DFT-r2SCAN predicts that Ni$_{3}$Rh$_{5}$Pt intermetallic in No. 65 has a theoretical density of 12.60 g/cm^3, an energy above the convex hull of competing phases of 39 meV per atom, a cohesive energy E$_{c}$ of 5.21 eV per atom and a DOS(E$_{F}$) of 1.24 per eV per atom.

r²SCAN+U gives Ni$_{3}$TeO$_{6}$ in No. 146 a net spin moment of 0.0 μB/atom.

DFT-HSE06 gives barium magnesium fluoride (BaMg$_{2}$F$_{6}$) in No. 225 a calculated direct band gap of 9.65 eV.

DFT-PBEsol predicts that HfSiC$_{2}$ in No. 156 has a lowest zone-center optical phonon frequency (negative if imaginary) of 161.0 cm^-1, a mean high-frequency relative permittivity of 11.92 and a mean long-wavelength refractive index of 3.452.

HSE06+D3 gives rhombohedral CsPbF$_{3}$ a heat of formation of -2.6 eV per atom.

DFT-r2SCAN predicts that MgGeO$_{3}$ in No. 167 (remark: doubtful) has a harmonic mean of the directional hole effective masses of 1.159 m0.

DFT-HSE06 predicts that palladium chloride (PdCl$_{2}$) in No. 74 has a calculated direct band gap of 1.17 eV.

DFT-HSE06 gives copper zirconium bromide (Cu$_{2}$ZrBr$_{6}$) in No. 148 a calculated direct band gap of 2.77 eV.

DFT-r2SCAN gives strontium antimonide (Sr$_{2}$Sb) in No. 129 a largest atomic magnetic moment of 0.22 μB, a spontaneous magnetization of 0.00 T and an energetic preference for ferromagnetism over the lowest-lying alternative ordering of -3 meV per magnetic atom.

DFT-PBEsol gives the (11$\bar{2}$0) surface of FeNiCu intermetallic in No. 156 (slab thickness = 6.2 Å) an average distance from each atom to its closest neighbor of 2.395 angstrom, a separation of the film's two opposite outermost atomic planes of 4.908 angstrom and a minimum interatomic distance of 2.344 angstrom.

DFT-PBEsol gives rubidium lanthanum titanium oxide (RbLaTi$_{2}$O$_{6}$) in No. 38 a theoretical density of 5.73 g/cm^3.

DFT-HSE06 gives KCuZnTe2 in I-4m2 a calculated E$_{gap}$ of 2.0 eV.

r²SCAN+rVV10 predicts that sodium strontium mercury phosphide (Na$_{2}$SrHgP$_{2}$) in No. 26 has an atomic volume of 23 Å3/atom.

DFT-r2SCAN predicts that a sheet of ordered In$_{0.5}$Ga$_{0.5}$Se in No. 160 (1-layer slab) (remark: doubtful: it includes the strain energy of another functional's geometry) has a cleavage energy E$_{cl}$ of 0.0 J/m^2.

DFT-r2SCAN gives titanium vanadium arsenide (TiVAs$_{2}$) in No. 164 a heat of formation of -0.9 eV per atom.

PET-OMAD-S (machine-learned potential) gives sodium scandium indium sulfide (Na$_{3}$ScIn$_{2}$S$_{6}$) in No. 12 a transverse sound velocity v$_{t}$ of the polycrystalline aggregate of 2.876 km/s and a Debye temperature from elastic constants of 347.6 K.

DFT-r2SCAN gives samarium oxide (Sm$_{2}$O$_{3}$) in No. 167 a heat of formation of -3.7 eV per atom. Experimentally, Sm2O3 (monoclinic, C2/m) has a formation enthalpy of -433.9 kcal/mol (298.15 K).

r²SCAN+U predicts that Na4Ba3V4O15 in R-3m has a net spin moment of 0.0 μB/atom.

DFT-HSE06 gives Al(SeH)Se in No. 28 a calculated direct band gap of 3.90 eV.

DFT-r2SCAN predicts that silver yttrium sulfide (AgYS$_{2}$) in No. 227 has a calculated E$_{gap}$ of 2.2 eV.

VASP (PBEsol with hybrid band edges) predicts that ZnSe grown in a hydrogen ambient (10^0 bar, 1000 °C, anion share 0.45) with N at a doping level of 10^15.87 cm⁻³ (remark: in holes, at the solubility limit) has a log10 of the maximum achievable doping in cm⁻³ of 16.41.

DFT-r2SCAN gives calcium oxide (CaO) in No. 194 a theoretical density of 2.85 g/cm^3 and an energy above the convex hull of competing phases of 100 meV per atom. As measured, CaO (Fm-3m) has a density of 3.32 g/cm³ (theoretical density).

DFT-HSE06 predicts that NiPdP2S2 in P21 has a calculated direct band gap of 2.00 eV.

PBE+D3(BJ) predicts that a sheet of In$_{3}$Ga$_{3}$Se$_{4}$Te$_{2}$ in No. 8 (2L) has a calculated direct gap E$_{g}$,dir of 1.100 eV.